According to r²SCAN, orthorhombic K3WN3 (Cmcm, #63) has a magnetic moment per formula unit of 0.00 μB.
According to PBE, rhombohedral Cs5Au2Bi (R-3m, #166) has a total spin moment per formula unit of 0.00 μB.
According to r²SCAN, triclinic Bi16Sn15RuO56 (P-1, #2) (remark: the magnetic order is undecided) has a magnetic moment of 2.00 μB/formula unit.
According to r²SCAN, triclinic NaLi5B2N4 (P-1, #2) has a magnetic moment of 0.00 μB per formula unit.
According to r²SCAN+U, cubic ZrTiF6 (Fm-3m, #225) has a net magnetic moment of 0.00 μB per formula unit.
According to PBEsol, orthorhombic Co2Pt (Cmcm, #63) has a magnetic moment per formula unit of 3.85 μB.
At the HSE06 level, cubic HfAuGa (F-43m, #216) shows a net magnetic moment of 0.00 μB per formula unit.
According to r²SCAN+rVV10, antifluorite dicalcium germanide has a total spin moment of 0.00 μB per formula unit.
At the HSE06+D3 level, TcH8As4O16 (P-1) shows a total spin moment of 0.00 μB/formula unit.
At the r²SCAN level, orthorhombic AgHgAsO4 (Fdd2, #43) shows a total spin moment of 0.00 μB/formula unit.
According to r²SCAN, cubic barium zirconate has a total spin moment per formula unit of 0.00 μB.
At the PBE+U level, monoclinic Ba3MgVO6 (C2/c, #15) shows a total moment μ_tot of 0.00 μB per formula unit.
According to r²SCAN, rhombohedral Ir3Te2Se6 (R-3, #148) has a total magnetic moment per formula unit of 0.00 μB.
At the HSE06 level, orthorhombic Zn3MnO4 (Pmmm, #47) shows a total spin moment of 0.00 μB per formula unit.
According to r²SCAN0, ilmenite NiTiO3 (R-3) (remark: in its own antiferromagnetic order) has a magnetic moment of 0.00 μB per formula unit.
At the r²SCAN level, CoGa2IO8 (Cmmm) shows a total magnetic moment of 0.00 μB/formula unit.